First-principles data

Formula & Symmetry & Case & Functional & Cubic-to-harmonic force ratio in percent at classical thermal displacements & Percentage contribution of four-phonon processes to the scattering of heat-carrying phonons & Wave-like tunneling share of κ$_{L}$ in percent \\
\hline
SrGaAlTe$_{4}$ & P4/nbm, tetragonal & T = 300 K & r2SCAN+rVV10 & 19 & 8 & 4 \\
BaCrTeO$_{6}$ & C2, monoclinic & T = 300 K & r2SCAN & 14 & 5 & 8 \\
Ba$_{2}$Si$_{5}$N$_{8}$ & Pmn2$_{1}$, orthorhombic & T = 600 K & r2SCAN & 17 & 8 & 15 \\
YHfSbO$_{6}$ & P$\bar{3}$1c, trigonal & T = 300 K & r2SCAN & 14 & 3 & 4 \\